Simulation summary

DFT-r2SCAN run on Al₂GaRh₃ [P4/mmm] finished: occupation n_4d per Rh atom = 8.5, occupied Rh 4d band center relative to the Fermi level = -3.55 eV, occupation n_4s per Ga atom = 1.0, occupied Ga 4s band center relative to the Fermi level = -8.53 eV, occupation n_4p per Ga atom = 2.1, occupied Ga 4p band center relative to the Fermi level = -5.06 eV
DFT-r2SCAN run on Pd2RhSe2 [Ibam] finished: occupation n_4d per Pd atom = 9.2, occupied Pd 4d band center relative to the Fermi level = -2.88 eV, occupation n_4d per Rh atom = 8.2, occupied Rh 4d band center relative to the Fermi level = -3.29 eV, occupation n_4p per Se atom = 4.2, occupied Se 4p band center relative to the Fermi level = -5.07 eV
DFT-r2SCAN run on Cr4RuIr3 [I4/mmm] finished: occupation n_3d per Cr atom = 5.0, occupied Cr 3d band center relative to the Fermi level = -2.04 eV, occupation n_4d per Ru atom = 7.3, occupied Ru 4d band center relative to the Fermi level = -2.62 eV, occupation n_5d per Ir atom = 7.9, occupied Ir 5d band center relative to the Fermi level = -3.29 eV
DFT-r2SCAN run on CaO₆RuSrY [Pc] finished: occupation n_4d per Y atom = 1.3, occupied Y 4d band centre relative to the VBM = -2.94 eV, occupation n_4d per Ru atom = 5.5, occupied Ru 4d band centre relative to the VBM = -4.05 eV, occupation n_2p per O atom = 5.0, occupied O 2p band centre relative to the VBM = -2.41 eV
DFT-r2SCAN run on CuKPdSe₅ [P2₁/m] finished: occupation n_3p per K atom = 6.0, occupied K 3p band centre relative to the VBM = -13.74 eV, occupation n_3d per Cu atom = 9.7, occupied Cu 3d band centre relative to the VBM = -2.10 eV, occupation n_4d per Pd atom = 9.1, occupied Pd 4d band centre relative to the VBM = -2.49 eV
DFT-r2SCAN run on YTi4Ir5 [P4/mmm] finished: occupation n_4d per Y atom = 2.2, occupied Y 4d band center relative to the Fermi level = -2.50 eV, occupation n_3d per Ti atom = 2.8, occupied Ti 3d band center relative to the Fermi level = -3.42 eV, occupation n_5d per Ir atom = 8.0, occupied Ir 5d band center relative to the Fermi level = -3.79 eV
r2SCAN+rVV10 run on At₂Cl₄Cs₂Pd [I4/mmm] finished: occupation n_3p per Cl atom = 5.5, occupied Cl 3p band centre relative to the VBM = -2.56 eV
DFT-r2SCAN run on F₆Fr₂Yb [P6̄2m] finished: occupation n_5d per Yb atom = 1.0, occupied Yb 5d band center relative to the Fermi level = -2.47 eV, occupation n_4f per Yb atom = 12.7, occupied Yb 4f band center relative to the Fermi level = -1.91 eV, occupation n_2p per F atom = 5.6, occupied F 2p band center relative to the Fermi level = -1.42 eV
r2SCAN+U run on Pb4MnSb3O13 [Cm] finished: occupation n_6s per Pb atom = 1.8, occupied Pb 6s band centre relative to the VBM = -6.24 eV, occupation n_6p per Pb atom = 1.0, occupied Pb 6p band centre relative to the VBM = -3.86 eV, occupation n_3d per Mn atom = 4.9, occupied Mn 3d band centre relative to the VBM = -3.64 eV
DFT-r2SCAN run on CHf₄O [P2₁/c] finished: occupation n_5d per Hf atom = 2.8, occupied Hf 5d band center relative to the Fermi level = -2.21 eV, occupation n_2p per C atom = 3.3, occupied C 2p band center relative to the Fermi level = -3.71 eV, occupation n_2p per O atom = 4.8, occupied O 2p band center relative to the Fermi level = -7.41 eV
DFT-r2SCAN run on Fe2NiAl [P4/mmm] finished: occupation n_3d per Fe atom = 6.7, occupied Fe 3d band center relative to the Fermi level = -2.88 eV, occupation n_3d per Ni atom = 8.9, occupied Ni 3d band center relative to the Fermi level = -2.30 eV, occupation n_3p per Al atom = 2.6, occupied Al 3p band center relative to the Fermi level = -4.13 eV
r2SCAN+rVV10 run on ordered Rb₁.₅Na₀.₅PaTe₃ [C2/m] finished: occupation n_4p per Rb atom = 6.0, occupied Rb 4p band centre relative to the VBM = -11.79 eV, occupation n_6d per Pa atom = 2.5, occupation n_5f per Pa atom = 1.8, occupied Pa 5f band centre relative to the VBM = -0.67 eV, occupation n_5s per Te atom = 1.7
r2SCAN+rVV10 run on Cl₅O₄Re₂ [P1̄] finished: occupation n_5d per Re atom = 4.2, occupied Re 5d band centre relative to the VBM = -5.60 eV, occupation n_2p per O atom = 4.5, occupied O 2p band centre relative to the VBM = -4.40 eV, occupation n_3p per Cl atom = 5.3, occupied Cl 3p band centre relative to the VBM = -2.74 eV
DFT-r2SCAN run on Ba₃Br₂Gd₂O₅ [I4/mmm] finished: occupation n_2p per O atom = 5.1, occupied O 2p band centre relative to the VBM = -1.48 eV, occupation n_4p per Br atom = 5.7, occupied Br 4p band centre relative to the VBM = -2.29 eV
DFT-r2SCAN run on FeIr₆Ni [P4/mmm] finished: occupation n_3d per Fe atom = 6.5, occupied Fe 3d band center relative to the Fermi level = -3.54 eV, occupation n_3d per Ni atom = 8.7, occupied Ni 3d band center relative to the Fermi level = -2.46 eV, occupation n_5d per Ir atom = 7.9, occupied Ir 5d band center relative to the Fermi level = -3.60 eV
DFT-r2SCAN run on BaGa₄Sn₁₂ [Im3̄] finished: occupation n_5s per Sn atom = 1.5, occupied Sn 5s band center relative to the Fermi level = -6.95 eV, occupation n_5p per Sn atom = 2.4, occupied Sn 5p band center relative to the Fermi level = -2.83 eV
DFT-r2SCAN run on Cu₃Zn₇ [C2/m] finished: occupation n_3d per Cu atom = 9.8, occupied Cu 3d band center relative to the Fermi level = -3.63 eV, occupation n_3d per Zn atom = 10, occupied Zn 3d band center relative to the Fermi level = -8.06 eV
r2SCAN+rVV10 run on Am₃I₈Na [R3̄m] finished: occupation n_6d per Am atom = 1.6, occupation n_5f per Am atom = 6.7, occupied Am 5f band center relative to the Fermi level = -0.40 eV, occupation n_5p per I atom = 5.3, occupied I 5p band center relative to the Fermi level = -2.87 eV
DFT-r2SCAN run on YZr4N4 [I4/m] finished: occupation n_4d per Y atom = 2.0, occupied Y 4d band center relative to the Fermi level = -2.59 eV, occupation n_4d per Zr atom = 2.5, occupied Zr 4d band center relative to the Fermi level = -3.51 eV, occupation n_2p per N atom = 4.1, occupied N 2p band center relative to the Fermi level = -5.04 eV
DFT-r2SCAN run on AgC₄F₂N₄P [Pbcm] finished: occupation n_4d per Ag atom = 9.8, occupied Ag 4d band centre relative to the VBM = -0.75 eV, occupation n_2p per C atom = 2.4, occupied C 2p band centre relative to the VBM = -3.75 eV, occupation n_3p per P atom = 1.8, occupied P 3p band centre relative to the VBM = -8.83 eV
DFT-r2SCAN run on Tutton salt K₂Zn(SeO₄)₂·6H₂O finished: occupation n_3p per K atom = 6.0, occupied K 3p band centre relative to the VBM = -10.89 eV, occupation n_3d per Zn atom = 10, occupied Zn 3d band centre relative to the VBM = -3.20 eV, occupation n_1s per H atom = 0.4, occupied H 1s band centre relative to the VBM = -6.63 eV
DFT-r2SCAN run on GaMoSc [Imma] finished: occupation n_4p per Ga atom = 2.4, occupied Ga 4p band center relative to the Fermi level = -3.01 eV
DFT-r2SCAN run on Al₆Fe₆La [Immm] finished: occupation n_3p per Al atom = 2.3, occupied Al 3p band center relative to the Fermi level = -3.41 eV
r2SCAN+rVV10 run on C₁₄H₁₀BrNO₂ [P1̄] finished: occupation n_2p per N atom = 3.2, occupied N 2p band centre relative to the VBM = -5.88 eV, occupation n_4p per Br atom = 5.0, occupied Br 4p band centre relative to the VBM = -2.73 eV